DFT results

formula  symmetry  theory  remark  magnetic moment per formula unit [μB]
BaCu2O4  C2/m  r²SCAN+rVV10  -  0.00
LiMoS2  P-1  r²SCAN+rVV10  -  0.00
mcconnellite (CuCrO2)  -  PBE0  not the ground state  3.0
ErRhIn5  P4/mmm  MS1  other calculations of this phase find no net moment  2.54
Cs2CoO3  Cmcm  r²SCAN+rVV10  -  0.00
NaRh2As2  Pnma  r²SCAN+rVV10  -  0.00
BaSnTe2  R-3m  r2SCAN meta-GGA  -  0.00
GdAgHg2Cd12S16  I-42m  r²SCAN+rVV10  the magnetic order is undecided  7.00
Fe6Ge5  C2/m  r2SCAN meta-GGA  -  12.62
Be2AlGeSiN5  Cc  HSEsol  -  0.00
CaFe2SiO6  Cc  r2SCAN meta-GGA  -  0.00
double perovskite LiLa2RuO6  -  r2SCAN meta-GGA  -  0.00
B20 MnSi  -  DFT-LDA  -  1.00
TaCo2  Fd-3m  rVV10  -  0.62
CaCo6P4  P-6m2  r2SCAN meta-GGA  -  0.00
AcBi3S6  P21/m  r²SCAN+rVV10  -  0.00